DFT results

Formula; Symmetry; Method; Result
cubic Cr1 Nb1 O6 Ra2; Fm-3m, cubic; r²SCAN+U; unit-cell volume (40 atoms) 545.6 Å³
hexagonal C8 Sc1; P6/mmm, hexagonal; r²SCAN; volume of the unit cell (Z = 1) 84.69 Å³